Calculated properties

Q: What does r2SCAN with HSE06 band edges give for a Ti vacancy (V_Ti) in hexagonal zinc metatitanate (remark: further charges may be stable)?
A: The zero-phonon line (ZPL) for electron capture at q = 0 is 2.64 eV and the classical CC-diagram barrier to nonradiative electron trapping by a defect of charge 0 is 0.02 eV.

Q: What does r2SCAN+rVV10 give for Bi2NdRb3Se6 (C2/m)?
A: The electron effective mass along the a axis is 0.41 m0, the m_e* along b is 0.45 m0 and the effective mass of electrons along the ab-plane normal is 4.2 m0.

Q: What does HSE06 hybrid DFT give for FePt2Zn (I4/mmm)?
A: The computed E_gap is 0.00 eV.

Task: estimate the r2SCAN meta-GGA result for SScY (P3m1).
Answer: small-sphere absorption in water over the 400–700 nm range 22 μm²/μm³ and small-sphere absorption in water over the 700–1350 nm range 8.8 μm²/μm³